First-principles data

Q: What does PET-OMat-S (machine-learned potential) give for SrCu2Ga in R-3m?
A: The unit cell volume (hexagonal axes, Z = 3) is 254.3 Å³ and the volume per atom is 21.19 Å³.

Task: estimate the PET-OMat-S (machine-learned potential) result for In3Ga2N5 in Cm.
Answer: volume of the unit cell (20 atoms) 284.8 Å³ and volume per atom 14.24 Å³

Task: estimate the DFT (PBEsol) result for Cs2MnCl5Br in I4mm.
Answer: unit-cell volume (Z = 2) 530.6 Å³

Task: estimate the PET-OMat-S (machine-learned potential) result for HfRhGe in P-62m.
Answer: volume of the conventional unit cell 149.4 Å³ and number of atoms in the cell 9

Q: What does SCAN give for ScInAl2N4 (scandium indium aluminum nitride) in R-3m?
A: The cell volume (hexagonal axes) is 242.4 Å³ and the number of formula units Z is 3.

Task: estimate the SevenNet-l3i5+D3(BJ) (machine-learned potential) result for Ba2Lu2O5 (barium lutetium oxide) in C2/m.
Answer: cell volume (18 atoms) 320.7 Å³

Task: estimate the PET-OMat-S+D3(BJ) (machine-learned potential) result for tetradymite-type Sb2SeTe2.
Answer: unit cell volume (hexagonal axes, Z = 3) 450.4 Å³

Task: estimate the r²SCAN+rVV10 result for LaTaO2F4 in P21/m.
Answer: unit-cell volume (Z = 2) 220.6 Å³

Q: What does r²SCAN+rVV10 give for vacancy-ordered double perovskite rubidium hexachlorotitanate?
A: The volume of the conventional unit cell is 955.1 Å³ and the number of atoms in the cell is 36.

Task: estimate the r2SCAN meta-GGA result for Ta5B3 (tantalum boride) in I4/mcm.
Answer: unit cell volume (Z = 4) 420.2 Å³

Q: What does DFT (PBEsol) give for CsRbLa2Si8 (cesium rubidium lanthanum silicide) in C2?
A: The unit cell volume (24 atoms) is 564.8 Å³ and the volume per atom is 23.53 Å³.

Task: estimate the DFT (PBEsol) result for SrNb3O6 (strontium niobium oxide) in R3m.
Answer: unit-cell volume (hexagonal axes, Z = 3) 352.7 Å³ and volume per atom 11.76 Å³

Task: estimate the r²SCAN+U result for LiCuNiF6 (lithium copper nickel fluoride) in P42nm.
Answer: unit-cell volume (18 atoms) 187.6 Å³

Task: estimate the r2SCAN meta-GGA result for α-zirconium oxide phosphate in C2/m.
Answer: unit-cell volume (Z = 4) 692.6 Å³

Q: What does SOGGA11 give for Cs2SeS2 in Cmc21 (remark: doubtful: it relaxed to a cell whose proportions differ from the given one's by over 8%)?
A: The unit cell volume is 1049 Å³ and the number of formula units Z is 4.

Task: estimate the PET-OMat-S+D3(BJ) (machine-learned potential) result for Ba3B2Ti3O12 in P-62m.
Answer: unit-cell volume 259.1 Å³ and number of formula units Z 1